First-principles data

monoclinic BiCdSe₂I in C2/m, n-type conduction by r2SCAN+SOC (remark: The undoped crystal's own electrons and holes change the coefficient by 10 μV/K or more up to 10¹⁸ per cm³ at 900 K, and the second set's often at heavier doping and lower temperature too. Those values hang on the gap, and on giving electrons and holes the same relaxation time. r2SCAN usually makes a gap too narrow. HSE06 gives these bands a gap of 1.58 eV) => S at carrier concentration 1e+18 cm⁻³ and T = 600 K -614 μV/K, S at carrier concentration 1e+19 cm⁻³ and T = 600 K -416 μV/K, S at carrier concentration 1e+20 cm⁻³ and T = 600 K -222 μV/K, S at carrier concentration 1e+21 cm⁻³ and T = 600 K -32 μV/K
Ba2TeSe5 in Cm, holes by r2SCAN+SOC (remark: The undoped crystal's own electrons and holes change the coefficient by 10 μV/K or more up to 10¹⁸ per cm³ at 600 K and up to 10¹⁹ at 900 K, and the second set's often at heavier doping and lower temperature too. Those values, of which some even have their sign reversed, hang on the gap, and on giving electrons and holes the same relaxation time. r2SCAN usually makes a gap too narrow. HSE06 gives these bands a gap of 0.99 eV) => S at carrier concentration 1e+18 cm⁻³ and T = 600 K 590 μV/K, S at carrier concentration 1e+19 cm⁻³ and T = 600 K 437 μV/K, S at carrier concentration 1e+20 cm⁻³ and T = 600 K 246 μV/K, S at carrier concentration 1e+21 cm⁻³ and T = 600 K 87 μV/K
rhombohedral Bi₂Te₃ in R3m, n-type conduction by HSE06+SOC => S at carrier concentration 1e+18 cm⁻³ and T = 600 K -120 μV/K, S at carrier concentration 1e+19 cm⁻³ and T = 600 K -210 μV/K, S at carrier concentration 1e+20 cm⁻³ and T = 600 K -103 μV/K
β-SnB₄O₇, hole transport by HSE06+SOC => S at carrier concentration 1e+18 cm⁻³ and T = 600 K 663 μV/K, S at carrier concentration 1e+19 cm⁻³ and T = 600 K 466 μV/K, S at carrier concentration 1e+20 cm⁻³ and T = 600 K 274 μV/K, S at carrier concentration 1e+21 cm⁻³ and T = 600 K 123 μV/K
pyrophyllite dehydroxylate (Al₂Si₄O₁₁), n-type conduction by HSE06+SOC => S at carrier concentration 1e+18 cm⁻³ and T = 600 K -495 μV/K, S at carrier concentration 1e+19 cm⁻³ and T = 600 K -299 μV/K, S at carrier concentration 1e+20 cm⁻³ and T = 600 K -126 μV/K
orthorhombic ZnSbF₇ in Imma, n-type conduction by HSE06+SOC => S at carrier concentration 1e+18 cm⁻³ and T = 600 K -540 μV/K, S at carrier concentration 1e+19 cm⁻³ and T = 600 K -343 μV/K, S at carrier concentration 1e+20 cm⁻³ and T = 600 K -160 μV/K, S at carrier concentration 1e+21 cm⁻³ and T = 600 K -46 μV/K
triclinic Sr₄Hf₃ZrO₁₂ in P1̄, n-type conduction by HSE06+SOC => S at carrier concentration 1e+18 cm⁻³ and T = 600 K -614 μV/K, S at carrier concentration 1e+19 cm⁻³ and T = 600 K -418 μV/K, S at carrier concentration 1e+20 cm⁻³ and T = 600 K -238 μV/K, S at carrier concentration 1e+21 cm⁻³ and T = 600 K -99 μV/K
α-GaGeTe, hole transport by HSE06+SOC => S at carrier concentration 1e+18 cm⁻³ and T = 600 K 430 μV/K, S at carrier concentration 1e+19 cm⁻³ and T = 600 K 240 μV/K, S at carrier concentration 1e+20 cm⁻³ and T = 600 K 92 μV/K
tetragonal Ba₅Bi₂O₂ in P4/mmm, n-type conduction by r2SCAN+SOC (remark: The undoped crystal's own electrons and holes change the coefficient by 10 μV/K or more up to 10¹⁸ per cm³ at 300 K, up to 10¹⁹ at 600 K and up to 10²⁰ at 900 K, and the second set's often at heavier doping and lower temperature too. Those values, of which some even have their sign reversed, hang on the gap, and on giving electrons and holes the same relaxation time. r2SCAN usually makes a gap too narrow. HSE06 gives these bands a gap of 0.16 eV) => S at carrier concentration 1e+18 cm⁻³ and T = 600 K -6 μV/K, S at carrier concentration 1e+19 cm⁻³ and T = 600 K -115 μV/K, S at carrier concentration 1e+20 cm⁻³ and T = 600 K -92 μV/K
MgZnSn2As4 in I-4, electrons by HSE06+SOC => S at carrier concentration 1e+18 cm⁻³ and T = 600 K -257 μV/K, S at carrier concentration 1e+19 cm⁻³ and T = 600 K -109 μV/K, S at carrier concentration 1e+20 cm⁻³ and T = 600 K -89 μV/K
rhombohedral NaZn₄As₃ in R3̄m, n-type conduction by r2SCAN+SOC (remark: The undoped crystal's own electrons and holes change the coefficient by 10 μV/K or more up to 10¹⁹ per cm³ at 600 K and up to 10¹⁹ at 900 K, and the second set's often at heavier doping and lower temperature too. Those values hang on the gap, and on giving electrons and holes the same relaxation time. r2SCAN usually makes a gap too narrow. HSE06 gives these bands a gap of 0.66 eV) => S at carrier concentration 1e+18 cm⁻³ and T = 600 K -258 μV/K, S at carrier concentration 1e+19 cm⁻³ and T = 600 K -377 μV/K, S at carrier concentration 1e+20 cm⁻³ and T = 600 K -218 μV/K, S at carrier concentration 1e+21 cm⁻³ and T = 600 K -63 μV/K
BiMgO3 in Pnma, holes by HSE06+SOC => S at carrier concentration 1e+18 cm⁻³ and T = 600 K 9 μV/K, S at carrier concentration 1e+19 cm⁻³ and T = 600 K 9 μV/K, S at carrier concentration 1e+20 cm⁻³ and T = 600 K 15 μV/K, S at carrier concentration 1e+21 cm⁻³ and T = 600 K 43 μV/K
monoclinic NaBaSbS₃ in P2₁/c, n-type conduction by r2SCAN+SOC => S at carrier concentration 1e+18 cm⁻³ and T = 600 K -631 μV/K, S at carrier concentration 1e+19 cm⁻³ and T = 600 K -433 μV/K, S at carrier concentration 1e+20 cm⁻³ and T = 600 K -238 μV/K, S at carrier concentration 1e+21 cm⁻³ and T = 600 K -73 μV/K